| compound | symmetry | system | functional | remark | result | experiment |
|---|---|---|---|---|---|---|
| B₂GaNP₂ | P3m1 | - | PBEsol | doubtful | direction-averaged lattice contribution to the thermal conductivity at 300 K 122.8 W/mK; κ_L along the c axis at 300 K 72.89 W/mK; κ_l,avg (300 K, no isotope scattering) 133.3 W/mK | - |
| CaLi₂O₂ | P3̄m1 | - | PET-OMat-S+D3(BJ) (machine-learned potential) | - | direction-averaged lattice contribution to the thermal conductivity at 300 K 11.13 W/mK; phonon thermal conductivity perpendicular to the c-axis at 300 K 11.82 W/mK; κ_L along the c axis at 300 K 9.754 W/mK; κ_l,avg (300 K, no isotope scattering) 11.31 W/mK | - |
| Al₂GaN₃ | P6₃mc | at 16 GPa | PET-OMat-S (machine-learned potential) | - | direction-averaged lattice contribution to the thermal conductivity at 300 K 176.1 W/mK; phonon thermal conductivity perpendicular to the c-axis at 300 K 208.2 W/mK; κ_L along the c axis at 300 K 111.9 W/mK; κ_l,avg (300 K, no isotope scattering) 187.9 W/mK | - |
| Cu₂GaO₄Sc | P6̄m2 | 2 + 2 superlattice | PET-MAD-S 1.6 (machine-learned potential) | - | direction-averaged lattice contribution to the thermal conductivity at 300 K 12.62 W/mK; phonon thermal conductivity perpendicular to the c-axis at 300 K 9.931 W/mK; κ_L along the c axis at 300 K 17.99 W/mK; κ_l,avg (300 K, no isotope scattering) 12.75 W/mK | - |
| B₄P₃Sb | Amm2 | +0.75% uniaxial strain along [001] | PET-MAD-S 1.6 (machine-learned potential) | - | direction-averaged lattice contribution to the thermal conductivity at 300 K 162.5 W/mK; κ_l,avg (300 K, no isotope scattering) 184.2 W/mK | - |
| BaBi2O6 | P-31m | - | r2SCAN | - | direction-averaged lattice contribution to the thermal conductivity at 300 K 4.028 W/mK; phonon thermal conductivity perpendicular to the c-axis at 300 K 4.706 W/mK; κ_L along the c axis at 300 K 2.672 W/mK; κ_l,avg (300 K, no isotope scattering) 4.034 W/mK | - |
| 2H-germanium | - | started as lonsdaleite | PET-OMAD-S (machine-learned potential) | - | direction-averaged lattice contribution to the thermal conductivity at 300 K 31.24 W/mK; phonon thermal conductivity perpendicular to the c-axis at 300 K 31.69 W/mK; κ_L along the c axis at 300 K 30.34 W/mK; κ_l,avg (300 K, no isotope scattering) 34.43 W/mK | Ge (Fd-3m): thermal conductivity = 0.599 W/(cm K), or 59.9 W/(m K) (300 K, high-purity); Ge (cubic, Fd-3m): thermal conductivity = 0.58 W/(cm K) (300 K); Ge (phase not stated): thermal conductivity = 60 W/(m K) (300 K, n-type, resistivity 1.89e-6 ohm m) |
| MgGeN2 | R-3m | -1.5% biaxial strain in the (10-10) plane | PET-OMAD-S (machine-learned potential) | - | direction-averaged lattice contribution to the thermal conductivity at 300 K 23.47 W/mK; phonon thermal conductivity perpendicular to the c-axis at 300 K 25.98 W/mK; κ_L along the c axis at 300 K 18.45 W/mK; κ_l,avg (300 K, no isotope scattering) 25.09 W/mK | - |
| Zn3HgSe4 | P-43m | - | PBEsol | - | direction-averaged lattice contribution to the thermal conductivity at 300 K 3.499 W/mK; κ_l,avg (300 K, no isotope scattering) 3.562 W/mK | - |